GGA-PBEsol predicts that the Fe-Co-Sn compound FeCo2Sn in P4/mmm, tetragonal has a volume of the unit cell (4 atoms) of 51.47 Å³ and a volume per atom of 12.87 Å³.

LDA gives indium gallium aluminum arsenide (InGaAlAs3) in P3m1, trigonal a cell volume of 143.5 Å³ and a number of atoms in the cell of 6.

GFN1-xTB (tight binding) gives the Nb-Ag compound Nb8Ag in I4/mmm, tetragonal a unit-cell volume of 324.9 Å³ and a number of atoms in the cell of 18.

MACE-MPA-0 (machine-learned potential) gives Ti8CN3 in C222, orthorhombic a conventional cell volume (Z = 2) of 311.0 Å³.

r²SCAN+rVV10 predicts that potassium thallium lead selenide (KTlPbSe2) in C2/m, monoclinic has a unit-cell volume of 663.8 Å³, a number of atoms in the cell of 20 and a volume per atom of 33.19 Å³.

r²SCAN+U predicts that titanium rhenium oxide (TiReO4) in I4_1md, tetragonal has a cell volume V of 260.9 Å³ and a number of formula units Z of 4.

GGA-PBEsol gives the Ti-Ni compound TiNi5 in Cmmm, orthorhombic a unit cell volume of 131.6 Å³, a number of formula units Z of 2 and a volume per atom of 10.97 Å³.

r²SCAN predicts that the Cr-Sn compound Cr3Sn in Pm-3n, cubic has a conventional cell volume of 107.1 Å³ and a number of atoms in the cell of 8.

r²SCAN+D3(BJ) predicts that hafnium telluride (HfTe2) in C2/m, monoclinic has a unit cell volume (Z = 6) of 558.2 Å³ and a volume per atom of 31.01 Å³.

r²SCAN+D3(BJ)-ATM+SOC gives vanadium selenide (VSe) in Pnma, orthorhombic a cell volume V (Z = 4) of 125.3 Å³.

HSE06+D3 gives magnesium iodide (MgI2) in I-42d, tetragonal a conventional cell volume of 458.8 Å³, a number of atoms in the cell of 12 and a volume per atom of 38.23 Å³.

r²SCAN predicts that europium tin iodide (EuSnI4) in P2_1, monoclinic has a cell volume V (12 atoms) of 508.1 Å³.